Computed values

## PuAgAc2O8 (P-1, #2)
r2SCAN results
electron effective mass m*: 1.60 m0

## KBCF6 (P21/c)
r2SCAN results
electron effective mass m*: 0.99 m0

## Cd3(C4O4)2(OH)2 (C2/m, #12)
r²SCAN+rVV10 results
electron effective mass m*: 0.60 m0

## CdZn5S4Te2 (P3m1)
TASK results
electron effective mass m*: 0.23 m0

## ZrHfSeO5 (Pm, #6), under uniaxial strain of -1.5% in the [010] direction, other dimensions fixed
r²SCAN+D3(BJ) results
electron effective mass m*: 0.54 m0

## Ba2AmS6 (P42/nmc)
r²SCAN+rVV10 results
electron effective mass m*: 4.60 m0

## PuTb3Na4S8 (R-3m, #166)
r2SCAN results
electron effective mass m*: 11.00 m0

## InGaY2N4 (R3m)
r²SCAN+rVV10+SOC results
electron effective mass m*: 0.16 m0

## CsNaMoO4·2H2O (P2_12_12_1, #19)
r2SCAN results
electron effective mass m*: 11.00 m0

## In7GaSe4S4 (P3m1)
LDA results
electron effective mass m*: 0.11 m0

## RhAgBaCl6 (P312, #149)
r²SCAN+rVV10 results
electron effective mass m*: 3.30 m0

## CB4Cl6O (R3m, #160), P = 1 GPa
optB88-vdW results
remark: doubtful
electron effective mass m*: 2.16 m0